First-principles data

With HSE06 + spin-orbit coupling, we obtain for electrons in InTeS in P21/c a largest ratio of power factor to scattering time at room temperature with a thermopower of at least 100 μV/K in magnitude of 5.0 ×10¹⁰ W/(m K² s).